Calculated properties

Ca2ZnO3 (Cmc21, #36), La atom occupying a Ca lattice site (LaCa); r2SCAN with HSE06 band edges; transition level above valence band (+1/0): 4.00 eV; transition level below conduction band (+1/0): 0.07 eV
RbPaS3 (Pm-3m, #221), S-site vacancy (VS); r2SCAN+rVV10 with HSE06 band edges (remark: further charges may be stable); transition level above valence band (+2/+1): 1.12 eV; transition level below conduction band (+2/+1): 1.01 eV
sapphire (Al2O3), vacancy–C defect pair (VAl–CAl); DFT-HSE06 (remark: C_Al–v_Al(-5) may not be converged; the host may rearrange around C_Al–v_Al(-7); C_Al–v_Al(-7) may not be converged); transition level above valence band (-5/-7): 7.10 eV; transition level below conduction band (-5/-7): 1.00 eV
ordered Zr0.75Ti0.25O2 (I-42m, #121), Mn atom occupying a Zr lattice site (MnZr), Wyckoff position 4d (0, 0.5, 0.25); r2SCAN with HSE06 band edges; transition level above valence band (0/-1): 2.40 eV; transition level below conduction band (0/-1): 2.73 eV; transition level above valence band (-1/-2): 2.87 eV; transition level below conduction band (-1/-2): 2.26 eV
La3GaO6 (Cmc21, #36), O-site vacancy (VO), 8b position, fractional coordinates 0.16, 0.01, 0.27; DFT-HSE06 (remark: further charges may be stable); transition level above valence band (+2/+1): 3.60 eV; transition level below conduction band (+2/+1): 1.88 eV; transition level above valence band (+1/0): 4.65 eV; transition level below conduction band (+1/0): 0.83 eV
BaPbF6 (R-3, #148), Al atom occupying a Pb lattice site (AlPb); DFT-HSE06 (remark: further charges may be stable); transition level above valence band (0/-1): 1.81 eV; transition level below conduction band (0/-1): 3.55 eV
NbRhGe (F-43m, #216), P atom occupying a Ge lattice site (PGe); DD-RSH-CAM (remark: further charges may be stable); transition level above valence band (+1/0): 1.06 eV; transition level below conduction band (+1/0): 0.00 eV
La4SiO8 (Pnma), Zr on La's site, site 4c at 0.01 0.25 0.01; r2SCAN with HSE06 band edges; transition level above valence band (+1/0): 4.68 eV; transition level below conduction band (+1/0): 1.02 eV; transition level above valence band (0/-1): 4.86 eV; transition level below conduction band (0/-1): 0.84 eV; transition level above valence band (-1/-2): 5.22 eV; transition level below conduction band (-1/-2): 0.48 eV
LiAgBi2S4 (P2/m, #10), Bi-site vacancy (VBi), atomic position 1e: 0.5, 0.5, 0; DFT-HSE06 (remark: further charges may be stable); transition level above valence band (+1/-3): 0.03 eV; transition level below conduction band (+1/-3): 1.16 eV
Sr3P6O6N8 (P-3, #147), C atom occupying a N lattice site (CN), 2d (1/3, 2/3, z) with z = 0.58; r2SCAN with HSE06 band edges (remark: further charges may be stable); transition level above valence band (0/-1): 1.37 eV; transition level below conduction band (0/-1): 4.64 eV
Cu2HgGeSe2S2 (C2, #5), Cu-site vacancy (VCu); DFT-HSE06; transition level above valence band (0/-1): 0.02 eV; transition level below conduction band (0/-1): 0.74 eV
Hg3Se2Cl2 (I213, #199), Cl-site vacancy (VCl); DFT-HSE06; transition level above valence band (+1/-1): 2.30 eV; transition level below conduction band (+1/-1): 0.58 eV
ferroelectric orthorhombic HfO2, H–Y defect pair (H_i–Y_Hf); DFT-HSE06; transition level above valence band (+1/0): 0.45 eV; transition level below conduction band (+1/0): 5.64 eV; transition level above valence band (0/-2): 4.08 eV; transition level below conduction band (0/-2): 2.01 eV
YIn3S6 (P21/m, #11), Y-site vacancy (VY); DFT-HSE06; transition level above valence band (-1/-3): 1.37 eV; transition level below conduction band (-1/-3): 0.60 eV
chalcopyrite ZnSiP2, Al atom occupying a Zn lattice site (AlZn); r2SCAN with HSE06 band edges; transition level above valence band (+1/0): 1.95 eV; transition level below conduction band (+1/0): 0.04 eV; vs experiment: ZnSiP2 (I-42d): defect level below the conduction band 0.041 eV (for Al, donor, conductivity and Hall effect)
ordered Ga0.25Al0.75N (Pm, #6), N antisite on the Al site (NAl), 1b position, fractional coordinates 1.0, 0.5, 0.5; r2SCAN with HSE06 band edges; transition level above valence band (+2/+1): 1.14 eV; transition level below conduction band (+2/+1): 3.79 eV; transition level above valence band (+1/0): 2.23 eV; transition level below conduction band (+1/0): 2.70 eV; transition level above valence band (0/-1): 2.77 eV; transition level below conduction band (0/-1): 2.16 eV
Ga2AlN3 (Imm2, #44), native Ga interstitial (Ga_i); DFT-HSE06; transition level above valence band (+1/0): 3.58 eV; transition level below conduction band (+1/0): 0.19 eV
ordered Sc0.25Ga0.75N (Cm, #8), Sc-site vacancy (VSc); r2SCAN with HSE06 band edges (remark: further charges may be stable); transition level above valence band (+3/+2): 1.17 eV; transition level below conduction band (+3/+2): 2.22 eV; transition level above valence band (+2/+1): 1.31 eV; transition level below conduction band (+2/+1): 2.08 eV; transition level above valence band (+1/0): 1.40 eV; transition level below conduction band (+1/0): 1.98 eV
monazite-type LaVO4, Cl atom occupying an O lattice site (Cl_O), atomic position 4e: 0.34, 0.61, 0.02; DFT-HSE06; transition level above valence band (+1/0): 3.06 eV; transition level below conduction band (+1/0): 2.09 eV
Cu2Al2TeS3 (C2, #5), Te-site vacancy (VTe); DFT-HSE06; transition level above valence band (+2/0): 0.58 eV; transition level below conduction band (+2/0): 1.80 eV; transition level above valence band (0/-1): 1.90 eV; transition level below conduction band (0/-1): 0.48 eV; transition level above valence band (-1/-2): 2.00 eV; transition level below conduction band (-1/-2): 0.38 eV
KBi4F13 (I-4, #82), K antisite on the Bi site (KBi); DFT-HSE06 (remark: further charges may be stable); transition level above valence band (-1/-2): 0.86 eV; transition level below conduction band (-1/-2): 5.75 eV
Sr4Nb2O9 (P63/m, #176), O-site vacancy (VO), Wyck. 12i, x/a = 0.08, y/b = 0.35, z/c = 0.6; r2SCAN with HSE06 band edges (remark: further charges may be stable); transition level above valence band (+2/+1): 3.31 eV; transition level below conduction band (+2/+1): 2.10 eV; transition level above valence band (+1/0): 3.71 eV; transition level below conduction band (+1/0): 1.70 eV
MgCdSe2 (P-4m2), Al on Mg's site; r2SCAN+rVV10 with HSE06 band edges (remark: further charges may be stable); transition level above valence band (+1/0): 2.46 eV; transition level below conduction band (+1/0): 0.04 eV
CdGa4As4S (R3m, #160), H interstitial (H_i); DFT-HSE06; transition level above valence band (+1/-1): 1.02 eV; transition level below conduction band (+1/-1): 0.22 eV